DFT results

| Crystal | Space group | Method | Remark | Result |
|---|---|---|---|---|
| MgCd2Zn2O5 | Imm2, orthorhombic | DFT (r2SCAN) | - | unit-cell volume 268.7 Å³; number of atoms in the cell 20 |
| Os2IrP6 | Pnnm, orthorhombic | DFT (r2SCAN) | - | unit-cell volume 269.1 Å³; number of formula units Z 2 |
| Na2Li2MgZnTe4 | Cm, monoclinic | DFT (PBEsol) | - | unit-cell volume 530.9 Å³; number of formula units Z 2 |
| calcite-type InBO3 | - | MACE-MPA-0 (machine-learned potential) | - | unit-cell volume (hexagonal axes) 326.6 Å³; number of formula units Z 6; volume per atom 10.89 Å³ |
| hcp Cu | - | SevenNet-l3i5 (machine-learned potential) | - | unit-cell volume 23.57 Å³; number of atoms in the cell 2 |
| Sn2Sb2Te5 | P1, triclinic | DFT (PBEsol) | - | unit-cell volume 290.9 Å³; number of formula units Z 1 |
| Ga2Se5 | C2/m, monoclinic | PET-MAD-S 1.6+D3(BJ) (machine-learned potential) | - | unit-cell volume (Z = 2) 347.8 Å³ |
| Ta4NbFe | C2/m, monoclinic | DFT (PBEsol) | - | unit-cell volume (12 atoms) 195.5 Å³ |
| Nb2N | Pnnm, orthorhombic | DFT (r2SCAN) | - | unit-cell volume 80.76 Å³; number of atoms in the cell 6; volume per atom 13.46 Å³ |
| Ag2ZnSiS4 | Pc | MACE-MPA-0+D3(BJ) (machine-learned potential) | - | unit-cell volume 328.8 Å³; number of atoms in the cell 16 |
| KSmPdO3 | C2/m, monoclinic | hybrid DFT (HSE06) | - | unit-cell volume (Z = 4) 368.2 Å³ |
| ordered ZnSe0.2Te0.8 | R3m, rhombohedral | DFT (PBEsol) | - | unit-cell volume (hexagonal axes, 30 atoms) 804.8 Å³ |
| Zr10PdPt | C2/m, monoclinic | EAM (force field) | - | unit-cell volume 531.1 Å³; number of formula units Z 2 |
| δ-Pd2Al3 | P-3m1, trigonal | MEAM (force field) | - | unit-cell volume 74.22 Å³; number of atoms in the cell 5 |
| Cu4B4TeSe7 | P1 | hybrid DFT (HSE06) | - | unit-cell volume 281.9 Å³; number of atoms in the cell 16 |
| Cu7S4 | P-43m, cubic | DFT (r2SCAN) | - | unit-cell volume (Z = 1) 162.5 Å³ |
| Ga2AlSb3 | I-4m2, tetragonal | CHGNet 0.3.0 (machine-learned potential) | - | unit-cell volume (12 atoms) 357.8 Å³ |
| SrMgSiSe4 | I-4, tetragonal | DFT (PBE) | - | unit-cell volume (Z = 2) 386.1 Å³ |
| CaCl2 | Fm-3m, cubic | rSCAN | - | unit-cell volume 298.8 Å³; number of atoms in the cell 12; volume per atom 24.90 Å³ |
| LaNiO6Br | P312, trigonal | CHGNet 0.3.0 (machine-learned potential) | not the ground state | unit-cell volume (Z = 1) 116.7 Å³; volume per atom 12.97 Å³ |
| TmNb2B6 | P6/mmm, hexagonal | DFT (r2SCAN) | - | unit-cell volume 88.47 Å³; number of formula units Z 1 |
| MnAl3 | I4/mmm | DFT (r2SCAN) | - | unit-cell volume (8 atoms) 115.0 Å³ |
| Ta2NbCl7 | I4/mmm, tetragonal | r2SCAN+rVV10 | - | unit-cell volume (40 atoms) 960.0 Å³ |
| GdBiO3 | R-3, rhombohedral | DFT (r2SCAN) | - | unit-cell volume (hexagonal axes) 476.4 Å³; number of atoms in the cell 30; volume per atom 15.88 Å³ |
| Zr6RuSi2 | P-62m, hexagonal | DFT (r2SCAN) | - | unit-cell volume 177.3 Å³; number of atoms in the cell 9 |
| Sr4Ca3PbS8 | R-3m, rhombohedral | r2SCAN+rVV10 | - | unit-cell volume (hexagonal axes, 48 atoms) 1224 Å³ |
| 8H-SiC | - | MACE-MPA-0 (machine-learned potential) | - | unit-cell volume (16 atoms) 169.0 Å³; volume per atom 10.56 Å³ |
| InGa2Al2As5 | Imm2 | PET-OMAD-S (machine-learned potential) | - | unit-cell volume (20 atoms) 476.0 Å³ |
| La10Al4Ge11 | C2/m, monoclinic | DFT (r2SCAN) | - | unit-cell volume (50 atoms) 1237 Å³ |
| hexagonal InGaO3 | - | PW91 | - | unit-cell volume 121.7 Å³; number of formula units Z 2 |
| Fe3B2 | P4/mbm | DFT (r2SCAN) | - | unit-cell volume 88.20 Å³; number of formula units Z 2 |
| Cu2ScAlO4 | P-3m1, trigonal | PBE+U | - | unit-cell volume (Z = 1) 93.24 Å³ |